Crystal, Symmetry, Case, Theory, Result
monoclinic Li4CaBi2, No. 12, -, MACE-MPA-0 (machine-learned potential), V/N 23 Å3/atom
Y2Pd5Cu, Pbam, -, DFT (r2SCAN), ε2 at 3 eV excluding the intraband (Drude) term 20; ε2 at 5 eV excluding the intraband (Drude) term 9.4
tetragonal ordered AlAs0.5P0.5, No. 115, -, r2SCAN+SOC, ratio of electrical conductivity to relaxation time at 900 K without doping 0.00045 ×10¹⁸ per Ω m s
monoclinic Cu2AgGa8, No. 12, -, DFT (r2SCAN), V/N 17 Å3/atom
RbAgSe4, P212121, "Sb on Se's site, site 4a at 0.14 0.36 0.82", r2SCAN+rVV10 with HSE06 band edges, (+1/0) level relative to the valence band maximum 0.55 eV; (+1/0) level's depth below the conduction band minimum 1.40 eV; (0/-1) level relative to the valence band maximum 1.12 eV; (0/-1) level's depth below the conduction band minimum 0.82 eV
rhombohedral Cs2ThPu3O12, No. 148, -, r2SCAN+U, nearest-neighbour Pu–O distance 1.92 angstrom; nearest-neighbour Th–O distance 2.30 angstrom; nearest-neighbour Cs–O distance 3.34 angstrom
tetragonal Ni2IrInB, No. 123, -, DFT (r2SCAN), unscreened Drude plasma frequency ħω_p 4.06 eV; smallest principal Drude plasma energy ħω_p 3.86 eV; energy of the lowest-lying plasmon 15.28 eV; −ε′/ε″ (633 nm) 0.10; solar absorptance of an opaque sample 47 %; luminous transmittance of a 10 nm thick film 30 %
orthorhombic Sr6In5Al, No. 65, -, DFT (r2SCAN), unscreened Drude plasma frequency ħω_p 5.43 eV; smallest principal Drude plasma energy ħω_p 5.28 eV; energy of the lowest-lying plasmon 10.05 eV; −ε′/ε″ (633 nm) 0.81; solar absorptance of an opaque sample 34 %; luminous transmittance of a 10 nm thick film 36 %